Calculated properties

At the r2SCAN+U level, Na2MnTiF8 (space group Cmmm) shows a unit cell volume of 324.2 Å³, a number of atoms in the cell of 24 and a volume per atom of 13.51 Å³.
According to r2SCAN+U, cubic La8Cu7CoO24 (space group Pm-3m) has a unit-cell volume of 454.4 Å³, a number of atoms in the cell of 40 and a volume per atom of 11.36 Å³.
At the DFT-r2SCAN level, Au7Zn2 (space group P-3m1) shows a unit cell volume (9 atoms) of 151.5 Å³.
According to DFT-PBEsol, monoclinic Cs2SnGeF2Br4 (space group Pm) has a volume of the unit cell (10 atoms) of 295.1 Å³.
According to PET-OMat-S (machine-learned potential), hexagonal AuBi (space group P63/mmc) has a unit-cell volume of 105.1 Å³, a number of atoms in the cell of 4 and a volume per atom of 26.27 Å³.
According to PET-OMAD-S (machine-learned potential), orthorhombic Al2PSb (space group Pmn21) has a conventional cell volume of 194.5 Å³ and a number of atoms in the cell of 8.
At the HSEsol level, orthorhombic Ho8Cr7O28(NO4) (space group I222) shows a unit cell volume (Z = 2) of 1183 Å³.
According to r2SCAN+rVV10, trigonal Th2OCl (space group P-3m1) has a volume of the conventional unit cell (Z = 2) of 183.9 Å³.
According to PET-OMat-S (machine-learned potential), HfTiO4 (space group I-4m2) has a volume of the conventional unit cell (12 atoms) of 155.2 Å³.
At the N12 level, tetragonal Na4UO5 (space group I4/m) shows a conventional cell volume (Z = 2) of 261.3 Å³.
According to DFT-r2SCAN, orthorhombic CaPbPBr (space group Pmm2) has a volume of the unit cell of 155.1 Å³ and a number of atoms in the cell of 4.
According to DFT-r2SCAN, In2Ga2Al3N7 (space group Cm) has a volume of the conventional unit cell (28 atoms) of 336.4 Å³.
At the DFT-PBEsol level, orthorhombic IrAgPtNiAl4 (space group Amm2) shows a unit cell volume of 442.0 Å³, a number of formula units Z of 4 and a volume per atom of 13.81 Å³.
According to DFT-r2SCAN, monoclinic K3La2TbS6 (space group C2/m) has a volume of the unit cell (Z = 2) of 675.9 Å³.
According to optB88-vdW, trigonal ReSSe (space group P-3m1) has a unit cell volume (Z = 2) of 117.0 Å³.
At the PBE+D3 level, wurtzite InN (space group P63mc) shows a cell volume V of 64.98 Å³ and a number of formula units Z of 2.
At the SevenNet-0 (machine-learned potential) level, rhombohedral Sc2InGaSe6 (space group R3) shows a volume of the unit cell (hexagonal axes, 30 atoms) of 737.1 Å³ and a volume per atom of 24.57 Å³.
At the r2SCAN+D3(BJ)-ATM level, monoclinic CuCdAlTe3 (space group Cm) shows a unit cell volume (12 atoms) of 352.7 Å³.
According to DFT-r2SCAN, Tb2AuGe6 (space group Cm) has a unit cell volume of 373.1 Å³ and a number of atoms in the cell of 18.
According to DFT-r2SCAN, orthorhombic HfMoFeCo3Al2 (space group Pmm2) has a unit cell volume (8 atoms) of 105.7 Å³.
According to DFT-r2SCAN, Pd12CuAu6 (space group R-3) has a volume of the conventional unit cell (hexagonal axes, Z = 3) of 888.1 Å³.
At the PBE0 level, hexagonal ZrCl3 (space group P63/mcm) shows a conventional cell volume (Z = 2) of 270.9 Å³.
According to r2SCAN+rVV10, trigonal VSeTe (space group P3m1) has a unit cell volume of 70.01 Å³ and a number of atoms in the cell of 3.
At the PET-MAD-S 1.6 (machine-learned potential) level, tetragonal HfTiN2 (space group P4/mmm) shows a unit cell volume of 42.83 Å³ and a number of atoms in the cell of 4.
At the DFT-PBE level, cubic SrPb3 (space group Pm-3m) shows a cell volume V (Z = 1) of 128.4 Å³.
At the DFT-r2SCAN level, hexagonal NaSrP (space group P-62m) shows a conventional cell volume (9 atoms) of 228.2 Å³.
According to PET-OMat-S (machine-learned potential), tetragonal Hf8AlGe3 (space group P422) has a cell volume V (12 atoms) of 235.4 Å³.
According to HSE12s, cubic CrSn12 (space group Im-3) (remark: doubtful) has a unit-cell volume of 686.6 Å³ and a number of formula units Z of 2.
According to DFT-r2SCAN, tetragonal Ra8Hg4Sn3Bi (space group P4/mmm) has a unit cell volume (Z = 1) of 658.4 Å³ and a volume per atom of 41.15 Å³.
At the DFT-HSE06 level, cubic RhPS (space group P213) shows a unit cell volume of 177.5 Å³, a number of atoms in the cell of 12 and a volume per atom of 14.79 Å³.
At the DFT-HSE06 level, cubic Er2CuAu (space group Fm-3m) shows a unit cell volume (16 atoms) of 347.5 Å³.
At the DFT-r2SCAN level, monoclinic NiAlCu3 (space group Cm) shows a volume of the unit cell of 118.5 Å³ and a number of formula units Z of 2.